1. lithium manganese phosphate (space group Pnma): HSE06+D3 (remark: D3 may have made this false) spin moment of Mn 4.23 μB [measured: ordered moment 5.2 μB (olivine, for Mn, neutron diffraction)]
2. manganese metasilicate (space group P2₁/c): r2SCAN+rVV10 spin moment of Mn 4.17 μB
3. α-manganese orthosilicate: r2SCAN0 spin moment of Mn 4.29 μB [measured: ordered moment 2.56 μB (tephroite, single crystal, for Mn, 20 K, M1 site, antiferromagnetic component, in applied magnetic field, polarized neutron diffraction)]